Mg4 Ni1 O5 in Ama2 by r²SCAN+U -> volume of the unit cell (Z = 16) 1514 Å³
Bi2 Br3 O4 Tl3 in P4/mmm by r²SCANh -> unit cell volume (12 atoms) 262.8 Å³